DFT results

Q: What does r²SCAN+U give for LiCd2CrF8 (space group Cmmm)?
A: The Curie temperature is 0.67 K, the mean field temperature is 1.8 K, the Curie Weiss temperature is 1.8 K, the magnon bandwidth is 0.78 meV, the spin wave stiffness is 0.29 meV Å² and the exchange stiffness is 0.00 pJ/m.